Calculated properties

crystal; space group; system; functional; remark; result
zinc-blende AlP; No. 216; +3% (111) biaxial strain; GFN1-xTB (tight binding); -; cell volume per atom 22 Å3/atom
Fe5Co2Ni; I4/mmm; -1% biaxial strain in the (001) plane; r2SCAN; -; net spin moment 2.4 μB per atom
tetragonal Ba4In2Se2S5; No. 127; -; r2SCAN+SOC; -; "SOC-induced valence-band spin splitting 0.00 meV; spin-splitting parameter α of the valence band 0.00 eV Å; conduction-band spin splitting Δc 0.00 meV; conduction-band spin-splitting constant α 0.00 eV Å"
monoclinic MgTi2O2(PO4)2; No. 14; conduction-band electrons; r2SCAN+SOC; The electrons are so heavy that they may hop rather than move in bands, which the calculation assumes; "thermopower at 300 K for a doping level of 1e+18 cm⁻³ -693 μV/K; thermopower at 300 K for a doping level of 1e+19 cm⁻³ -495 μV/K; thermopower at 300 K for a doping level of 1e+20 cm⁻³ -299 μV/K; thermopower at 300 K for a doping level of 1e+21 cm⁻³ -119 μV/K"
orthorhombic Ba3NiTe4; No. 47; -; r2SCAN; -; "mass density 5.34 g cm⁻³; energy above the lowest-energy combination of other phases 163 meV/atom; cohesive energy Ec 3.96 eV atom⁻¹; DOS(EF) 0.42 per eV per atom"
Cr2Ni5Ir2; P-1; -; r2SCAN; -; "minimum Ni–Ni interatomic distance 2.49 Å; nearest-neighbour Ni–Ir distance 2.50 Å; nearest-neighbour Cr–Ir distance 2.53 Å"
triclinic C6H8O4; No. 1; at p = 4 GPa; TASK; doubtful: the cell's symmetry or starting geometry may have kept it from a lower structure; me* 2.63 m_e
SnGe2Si3N8; R-3m; -; GLLB-SC; -; calculated direct band gap 3.514 eV
Mn5Au; Cmmm; -; r2SCAN; -; "mass density 8.525 g cm⁻³; ⟨dNN⟩ 2.735 Å; lattice parameter a 4.011 Å; length of lattice vector b 11.43 Å; cell parameter along the c axis 4.009 Å; mean Au-site bond distance (CN = 12) 2.801 Å"
C16H13BN2; P21; -; r2SCAN+rVV10; -; "average Bader charge of C -0.02 e; average Bader charge of H 0.10 e; average Bader charge of B 2.20 e; average Bader charge of N -1.59 e"
orthorhombic Sr2Mn2O5; No. 55; -; r2SCAN+U; -; "electron mass parallel to the c-axis 0.59 m_e; electron effective mass along the b axis 4.6 m_e; electron effective mass along a 5.0 m_e"
monoclinic Sr2NbN3; No. 15; -; r2SCAN; -; "nearest-neighbour Nb–N distance 1.89 Å; nearest-neighbour Sr–N distance 2.59 Å"